First-principles data

- MoSc$_2$O$_6$ [P4$_2$/mnm, tetragonal], (001) facet, 18.5 Å slab: PBEsol surface ionization energy 4.49 eV
- SrLaGaS4(011) slab [P21/m], top layer S, then Sr, from the bulk band edges: r2SCAN+rVV10 surface ionization energy 5.04 eV
- FeKRb$_2$F$_6$ [Fm$\bar{3}$m, cubic], (100) facet, F-terminated, with 2 Rb beneath, from the bulk band edges: r2SCAN+U surface ionization energy 6.67 eV
- AlInZnO$_4$ [Cmcm, orthorhombic], (001) facet, terminated by half a layer of In, with O beneath, from the bulk band edges: HSE06 surface ionization energy 6.71 eV
- Ba2AuO2I [R-3m], (11-20) surface, 4.3 Å film: r²SCAN surface ionization energy 3.68 eV
- InF$_3$ [R$\bar{3}$c, rhombohedral], (01$\bar{1}$2) facet, terminated by half a layer of F, with F and In beneath, from the bulk band edges: HSE06 surface ionization energy 12.49 eV
- Ga$_2$AsBi [I$\bar{4}$2d, tetragonal], (110) facet, 14.9 Å slab: HSE12s+SOC surface ionization energy 4.47 eV
- DyMn2O5 [Pbam], (100) surface, ending in 2 O over Dy, from the bulk band edges: r2SCAN+U (remark: 4f levels left out) surface ionization energy 5.65 eV